With r2SCAN meta-GGA, we obtain for the Sc-Pd-Au compound ScPdAu [No. 63] a Pd quadrupolar coupling magnitude of 96.5 MHz and a highest pure quadrupole resonance frequency of palladium of 27.1 MHz.
With r2SCAN meta-GGA, we obtain for Tc3Ru [P63/mmc] a Ru quadrupolar coupling magnitude of 6.62 MHz and a highest pure quadrupole resonance frequency of ruthenium of 1.99 MHz.
Calculations on PdCu2Zn2 [Immm] with r2SCAN meta-GGA yield a Cu quadrupolar coupling magnitude of 4.28 MHz, a highest pure quadrupole resonance frequency of copper of 2.15 MHz, a V_zz at the Zn nucleus of 4.05 ×10²¹ V/m², an asymmetry parameter η of the Zn EFG tensor of 0.00, a Zn quadrupolar coupling magnitude of 12.0 MHz and a highest pure quadrupole resonance frequency of zinc of 3.59 MHz.
With r²SCAN+U, we obtain for Li3MnV(PO4)2F2 [P-1] a V quadrupolar coupling magnitude of 8.23 MHz, a highest pure quadrupole resonance frequency of vanadium of 1.57 MHz, a V_zz at the P nucleus of -2.31 ×10²¹ V/m², an asymmetry parameter η of the P EFG tensor of 0.67, a V_zz at the F nucleus of 5.99 ×10²¹ V/m² and an asymmetry parameter η of the F EFG tensor of 0.76.
With r2SCAN meta-GGA, we obtain for Ca2Mn2Si2C [No. 12] a Mn quadrupolar coupling magnitude of 16.2 MHz, a highest pure quadrupole resonance frequency of manganese of 4.68 MHz, a V_zz at the Si nucleus of 3.58 ×10²¹ V/m², an asymmetry parameter η of the Si EFG tensor of 0.15, a V_zz at the C nucleus of -3.59 ×10²¹ V/m² and an asymmetry parameter η of the C EFG tensor of 0.28.
With r2SCAN meta-GGA, we obtain for calcium ruthenium iridium carbide (CaRuIrC2) [No. 119] a Ru quadrupolar coupling magnitude of 104 MHz, a highest pure quadrupole resonance frequency of ruthenium of 31.2 MHz and a V_zz at the C nucleus of -0.43 ×10²¹ V/m².
Calculations on Ba2La2Se5 [Cmce] with r²SCAN+rVV10 yield a La quadrupolar coupling magnitude of 7.81 MHz and a highest pure quadrupole resonance frequency of lanthanum of 1.63 MHz.
Calculations on Cs3LiMg2Br8 [P-3m1] with r²SCAN+rVV10 yield a Mg quadrupolar coupling magnitude of 5.14 MHz and a highest pure quadrupole resonance frequency of magnesium of 1.54 MHz.
With r2SCAN meta-GGA, we obtain for vanadium chromium aluminum carbide (VCrAlC) [No. 160] a Cr quadrupolar coupling magnitude of 3.14 MHz, a highest pure quadrupole resonance frequency of chromium of 1.75 MHz, a V_zz at the Al nucleus of -3.05 ×10²¹ V/m², an asymmetry parameter η of the Al EFG tensor of 0.06, an Al quadrupolar coupling magnitude of 10.8 MHz and a highest pure quadrupole resonance frequency of aluminum of 3.24 MHz.
With r²SCAN+rVV10, we obtain for beryllium zirconium telluride (BeZrTe) [No. 65] a Zr quadrupolar coupling magnitude of 4.51 MHz, a highest pure quadrupole resonance frequency of zirconium of 1.22 MHz, a V_zz at the Te nucleus of 9.49 ×10²¹ V/m² and an asymmetry parameter η of the Te EFG tensor of 0.03.
Calculations on the Ti-Ir-Al compound TiIrAl [No. 194] with r2SCAN meta-GGA yield an Al quadrupolar coupling magnitude of 8.43 MHz and a highest pure quadrupole resonance frequency of aluminum of 2.53 MHz.
With r2SCAN meta-GGA, we obtain for the Sr-Cu-Au compound SrCu3Au2 [No. 191] a Cu quadrupolar coupling magnitude of 28.9 MHz and a highest pure quadrupole resonance frequency of copper of 14.7 MHz.
With r2SCAN meta-GGA, we obtain for Y4Ti3GeO14 [No. 166] a Ge quadrupolar coupling magnitude of 12.2 MHz and a highest pure quadrupole resonance frequency of germanium of 2.03 MHz.
Calculations on strontium bismuth aluminum telluride (Sr2BiAlTe5) [No. 36] with r²SCAN+rVV10 yield an Al quadrupolar coupling magnitude of 3.98 MHz and a highest pure quadrupole resonance frequency of aluminum of 1.16 MHz.
Calculations on C3H10NBr [P21/m] with r²SCAN+rVV10 yield a Br quadrupolar coupling magnitude of 43.4 MHz and a highest pure quadrupole resonance frequency of bromine of 21.8 MHz.
Calculations on rubidium vanadium oxide (RbVO3) [No. 57] with r2SCAN meta-GGA yield a V quadrupolar coupling magnitude of 5.02 MHz and a highest pure quadrupole resonance frequency of vanadium of 0.972 MHz.
With r2SCAN meta-GGA, we obtain for MgAg7Zn2Sb2 [Cmmm] a Zn quadrupolar coupling magnitude of 1.30 MHz, a highest pure quadrupole resonance frequency of zinc of 0.352 MHz, a V_zz at the Sb nucleus of -4.08 ×10²¹ V/m², an asymmetry parameter η of the Sb EFG tensor of 0.28, a Sb quadrupolar coupling magnitude of 53.6 MHz and a highest pure quadrupole resonance frequency of antimony of 15.8 MHz.
Calculations on cesium sodium thallium chloride (Cs2NaTl3Cl6) [No. 12] with r²SCAN+rVV10 yield a Na quadrupolar coupling magnitude of 1.51 MHz and a highest pure quadrupole resonance frequency of sodium of 0.780 MHz.
Calculations on Ta2RuB2 [P4/mbm] with r2SCAN meta-GGA yield a Ru quadrupolar coupling magnitude of 20.9 MHz, a highest pure quadrupole resonance frequency of ruthenium of 6.28 MHz, a V_zz at the B nucleus of -0.23 ×10²¹ V/m², an asymmetry parameter η of the B EFG tensor of 0.77, a B quadrupolar coupling magnitude of 0.224 MHz and a highest pure quadrupole resonance frequency of boron of 0.122 MHz.
Calculations on Na3Sr2YbBiAs2 [Amm2] with r²SCAN+rVV10 yield a Bi quadrupolar coupling magnitude of 336 MHz, a highest pure quadrupole resonance frequency of bismuth of 55.9 MHz, a V_zz at the As nucleus of 1.26 ×10²¹ V/m², an asymmetry parameter η of the As EFG tensor of 0.55, an As quadrupolar coupling magnitude of 9.49 MHz and a highest pure quadrupole resonance frequency of arsenic of 4.98 MHz.
Calculations on FeB-type MnB [No. 62] with r2SCAN meta-GGA yield a B quadrupolar coupling magnitude of 0.149 MHz and a highest pure quadrupole resonance frequency of boron of 0.085 MHz.
With r2SCAN meta-GGA, we obtain for zirconium manganese boride (ZrMn4B2) [No. 65] a B quadrupolar coupling magnitude of 0.258 MHz and a highest pure quadrupole resonance frequency of boron of 0.130 MHz.
Calculations on ordered K0.5Li0.5YCl4 [No. 10] with r²SCAN+rVV10 yield a Li quadrupolar coupling magnitude of 0.108 MHz, a highest pure quadrupole resonance frequency of lithium of 0.056 MHz, a V_zz at the Y nucleus of -7.00 ×10²¹ V/m² and an asymmetry parameter η of the Y EFG tensor of 0.83.
With r2SCAN meta-GGA, we obtain for the V-Mo-Rh compound VMoRh3 [No. 15] a Mo quadrupolar coupling magnitude of 0.644 MHz and a highest pure quadrupole resonance frequency of molybdenum of 0.192 MHz.
With r2SCAN meta-GGA, we obtain for Ta3Nb3Rh2 [R32] a Nb quadrupolar coupling magnitude of 69.8 MHz, a highest pure quadrupole resonance frequency of niobium of 11.6 MHz and a V_zz at the Rh nucleus of -0.03 ×10²¹ V/m².
With r2SCAN meta-GGA, we obtain for the Ti-Zn-Sn compound Ti2ZnSn [No. 139] a Zn quadrupolar coupling magnitude of 19.3 MHz, a highest pure quadrupole resonance frequency of zinc of 5.80 MHz, a V_zz at the Sn nucleus of -12.7 ×10²¹ V/m² and an asymmetry parameter η of the Sn EFG tensor of 0.00.
With r2SCAN meta-GGA, we obtain for RbMnScS3 [Cmcm] a Mn quadrupolar coupling magnitude of 26.4 MHz, a highest pure quadrupole resonance frequency of manganese of 7.82 MHz, a V_zz at the Sc nucleus of 2.09 ×10²¹ V/m², an asymmetry parameter η of the Sc EFG tensor of 0.48, a Sc quadrupolar coupling magnitude of 11.1 MHz and a highest pure quadrupole resonance frequency of scandium of 2.33 MHz.
Calculations on Li(NH3)B3H8 [No. 9] with r²SCAN+rVV10 yield a N quadrupolar coupling magnitude of 3.65 MHz and a highest pure quadrupole resonance frequency of nitrogen of 2.79 MHz.
Calculations on zinc cobalt oxide (ZnCo3O7) [No. 148] with r²SCAN+U yield a Co quadrupolar coupling magnitude of 167 MHz and a highest pure quadrupole resonance frequency of cobalt of 35.6 MHz.
With r2SCAN meta-GGA, we obtain for the Hf-Nb-Sn compound Hf2NbSn [No. 123] a Nb quadrupolar coupling magnitude of 38.1 MHz, a highest pure quadrupole resonance frequency of niobium of 6.35 MHz, a V_zz at the Sn nucleus of 0.14 ×10²¹ V/m² and an asymmetry parameter η of the Sn EFG tensor of 0.00.
Calculations on the Cu-Ga-Sn compound CuGaSn [No. 166] with r2SCAN meta-GGA yield a Ga quadrupolar coupling magnitude of 7.87 MHz, a highest pure quadrupole resonance frequency of gallium of 3.93 MHz, a V_zz at the Sn nucleus of 6.46 ×10²¹ V/m² and an asymmetry parameter η of the Sn EFG tensor of 0.00.
Calculations on actinium tin ruthenium oxide (AcSnRuO6) [No. 163] with r2SCAN meta-GGA yield a Ru quadrupolar coupling magnitude of 9.50 MHz, a highest pure quadrupole resonance frequency of ruthenium of 2.80 MHz, a V_zz at the O nucleus of 5.62 ×10²¹ V/m², an asymmetry parameter η of the O EFG tensor of 0.83, an O quadrupolar coupling magnitude of 3.48 MHz and a highest pure quadrupole resonance frequency of oxygen of 0.947 MHz.